monoclinic Ni₈GeAs₂ (C2/m) was studied in DFT-r2SCAN, where its stiffness matrix element C46 equals 10.5 GPa.
Within r²SCAN+U, CaYMo2O8 (I-4) is found to have a stiffness matrix element C16 of 28.8 GPa.
orthorhombic YAg₃ (Pmmn) was studied in DFT-r2SCAN, where its stiffness matrix element C11 equals 136 GPa, its stiffness matrix element C12 equals 63.5 GPa, its stiffness matrix element C13 equals 67.8 GPa, its stiffness matrix element C22 equals 109 GPa, its stiffness matrix element C23 equals 68.5 GPa and its stiffness matrix element C33 equals 125 GPa.
tetragonal SrZn₂GaSi (I4mm) was studied in DFT-r2SCAN, where its stiffness matrix element C11 equals 130 GPa, its stiffness matrix element C12 equals 30.7 GPa, its stiffness matrix element C13 equals 36.6 GPa, its stiffness matrix element C33 equals 135 GPa, its stiffness matrix element C44 equals 61.7 GPa and its stiffness matrix element C66 equals 43.3 GPa.
orthorhombic Pt₅Zn (Cmmm) was studied in DFT-r2SCAN, where its stiffness matrix element C11 equals 323 GPa, its stiffness matrix element C12 equals 203 GPa, its stiffness matrix element C13 equals 219 GPa, its stiffness matrix element C22 equals 323 GPa, its stiffness matrix element C23 equals 212 GPa and its stiffness matrix element C33 equals 315 GPa.
Within DFT-r2SCAN, rhombohedral Sc₄CoNi₂Rh (R-3m) is found to have a stiffness matrix element C11 of 188 GPa, a stiffness matrix element C12 of 72.8 GPa, a stiffness matrix element C13 of 69.8 GPa, a stiffness matrix element C33 of 190 GPa, a stiffness matrix element C44 of 55.4 GPa and a stiffness matrix element C14 of -3.3 GPa.
Within r²SCAN+rVV10, orthorhombic ordered LaTe₀.₂S₀.₈ (Immm) is found to have a stiffness matrix element C44 of 19.6 GPa, a stiffness matrix element C55 of 86.2 GPa and a stiffness matrix element C66 of 19.8 GPa.
Within DFT-r2SCAN, triclinic Na₂Cu₃Ge₄O₁₂ (P-1) is found to have a stiffness matrix element C44 of 33.9 GPa, a stiffness matrix element C55 of 48.7 GPa, a stiffness matrix element C66 of 42.5 GPa, a stiffness matrix element C14 of -4.8 GPa, a stiffness matrix element C15 of -21.3 GPa and a stiffness matrix element C16 of 28.4 GPa.
monoclinic Cu₃GeO₄ (Cm) was studied in DFT-r2SCAN, where its stiffness matrix element C44 equals 31.7 GPa, its stiffness matrix element C55 equals 42.0 GPa, its stiffness matrix element C66 equals 18.9 GPa, its stiffness matrix element C15 equals -21.3 GPa, its stiffness matrix element C25 equals -14.2 GPa and its stiffness matrix element C35 equals -31.9 GPa.
VZnAl2 (P4/mmm) was studied in DFT-r2SCAN, where its stiffness matrix element C11 equals 212 GPa, its stiffness matrix element C12 equals 69.5 GPa, its stiffness matrix element C13 equals 58.6 GPa, its stiffness matrix element C33 equals 187 GPa, its stiffness matrix element C44 equals 96.0 GPa and its stiffness matrix element C66 equals 99.8 GPa.
monoclinic La₆As₂P₃S (C2/m) was studied in r²SCAN+rVV10, where its stiffness matrix element C11 equals 171 GPa, its stiffness matrix element C12 equals 29.2 GPa, its stiffness matrix element C13 equals 33.3 GPa, its stiffness matrix element C22 equals 137 GPa, its stiffness matrix element C23 equals 67.2 GPa and its stiffness matrix element C33 equals 131 GPa.
orthorhombic LaYPtZn (Amm2) was studied in DFT-r2SCAN, where its stiffness matrix element C11 equals 103 GPa, its stiffness matrix element C12 equals 60.6 GPa, its stiffness matrix element C13 equals 63.2 GPa, its stiffness matrix element C22 equals 80.8 GPa, its stiffness matrix element C23 equals 63.3 GPa and its stiffness matrix element C33 equals 96.3 GPa.